r2SCAN+rVV10 predicts that monoclinic In<sub>2</sub>Pd<sub>2</sub>Ba (P2<sub>1</sub>/m) has a magnetic moment per atom of 0.00 μB/atom.
r²SCAN gives tetragonal Sn<sub>3</sub>Rh<sub>4</sub>Sr<sub>2</sub>Ge (P-4m2) a Sr 4d PDOS at E<sub>F</sub> (states/eV/Sr atom) of 0.39, a Rh 4d PDOS at E<sub>F</sub> (states/eV/Rh atom) of 0.44, a Sn 5s PDOS at E<sub>F</sub> (states/eV/Sn atom) of 0.043, a Sn 5p PDOS at E<sub>F</sub> (states/eV/Sn atom) of 0.39, a Ge 4s PDOS at E<sub>F</sub> (states/eV/Ge atom) of 0.038 and a Ge 4p PDOS at E<sub>F</sub> (states/eV/Ge atom) of 0.56.
r²SCAN gives tetragonal Bi<sub>2</sub>PdFeZr<sub>2</sub> (I-42d) (remark: signs depend on the cell's orientation) an electro-optic tensor element r<sub>63</sub> of 1.28 pm/V and an electro-optic tensor element r<sub>41</sub> of 0.05 pm/V.
r2SCAN with HSE06 band edges predicts that a niobium vacancy in cubic Nb<sub>3</sub>Sb<sub>2</sub>Te<sub>5</sub> (I-43m) (remark: further charges may be stable) has a (−/2−) level relative to the valence band maximum of 0.86 eV and a (−/2−) level's depth below the conduction band minimum of 0.39 eV.
r2SCAN+rVV10 predicts that spinel Mg<sub>2</sub>GeO<sub>4</sub> (110)/cubic NaCl (100) has a shortest distance across the interface of 2.16 Å.
HSE06 predicts that a substitutional titanium impurity at the lithium site in ferroelectric NbLiO<sub>3</sub> (R3c) (remark: further charges may be stable) has a 0–0 transition energy for hole capture starting from charge state +2 of 3.77 eV, a reorganization energy for hole capture by the q = +2 defect of 1.11 eV, a mean energy of the phonons coupled to hole capture by a centre of charge +2 of 78 meV, a lower bound on the Huang–Rhys factor S for hole capture in charge state +2 of 14.2, a classical NMP hole-capture barrier (initial charge state +2) of 1.59 eV and a free-to-bound emission peak (radiative hole capture, initial q = +2) of 2.66 eV.
r²SCAN predicts that orthorhombic Pd<sub>2</sub>MgY<sub>6</sub> (Immm) has an Y 4d PDOS at E<sub>F</sub> (states/eV/Y atom) of 1.05 and a Pd 4d PDOS at E<sub>F</sub> (states/eV/Pd atom) of 0.095.
r2SCAN+rVV10 predicts that monoclinic CH<sub>4</sub>EuNaO<sub>7</sub>P<sub>2</sub> (P2<sub>1</sub>/c) has a Eu 5d orbital occupancy per atom of 1.1, a DOS-weighted average of E − E<sub>VBM</sub> over occupied Eu 5d states of -3.34 eV, a Eu 4f orbital occupancy per atom of 6.2, a DOS-weighted average of E − E<sub>VBM</sub> over occupied Eu 4f states of -0.80 eV, a H 1s orbital occupancy per atom of 0.5 and a DOS-weighted average of E − E<sub>VBM</sub> over occupied H 1s states of -5.53 eV.
r2SCAN+U predicts that orthorhombic CrYO<sub>3</sub> (temperature: 600 K) has a frequency below which phonons contribute 50% of κ<sub>L</sub> in 100 nm grains of 91 cm⁻¹ and a frequency below which phonons contribute 90% of κ<sub>L</sub> in 100 nm grains of 299 cm⁻¹.
r²SCAN gives monoclinic BaBOF<sub>3</sub> (P2<sub>1</sub>/c) a root-mean-square displacement of Ba along one axis at 0 K of 0.038 Å, a root-mean-square displacement of B along one axis at 0 K of 0.053 Å, a root-mean-square displacement of O along one axis at 0 K of 0.056 Å and a root-mean-square displacement of F along one axis at 0 K of 0.065 Å.
HSEsol predicts that rhombohedral Bi₂MgSnO₆ (R3) has a calculated bandgap of 4.27 eV.
r²SCAN predicts that tetragonal In<sub>3</sub>BN<sub>2</sub>P<sub>2</sub> (P-4m2) (+0.75% (001) biaxial strain) has a DOS within ~0.2 eV of E<sub>F</sub> of 0.088 states/eV per atom, an E<sub>strain</sub> of 0.888 meV/atom and an average in-plane stress (tensile positive) of 1.174 GPa.
r²SCAN predicts that tetragonal Ga<sub>8</sub>PtY<sub>2</sub> (P4/mmm) has an Y 4d orbital occupancy per atom of 2.4, an occupied Y 4d band center relative to the Fermi level of -2.94 eV, a Pt 5d orbital occupancy per atom of 8.9, an occupied Pt 5d band center relative to the Fermi level of -4.66 eV, a Ga 4s orbital occupancy per atom of 1.1 and an occupied Ga 4s band center relative to the Fermi level of -6.47 eV.
rSCAN gives trigonal TiSc<sub>2</sub>N<sub>3</sub> (P-3m1) (remark: doubtful: it includes the strain energy of another functional's geometry) a formation energy of -2.15 eV per atom.
r²SCAN predicts that Sn2OF5 (C2/m) has a high-frequency dielectric constant of 2.88, an ε<sub>ion</sub> of 10.7, a refractive index n of 1.70, a refractive index anisotropy (Δn) of 0.075, an electronic zero-frequency reflectivity R(0) of 0.067 and an electronic dipole polarizability of 10.5 Å³ per formula unit.
SCAN+rVV10 gives a 2D sheet of trigonal Sc<sub>2</sub>Se<sub>3</sub> (P-3m1) (1-layer slab) a cleavage energy E<sub>cl</sub> of 0.21 J m-2.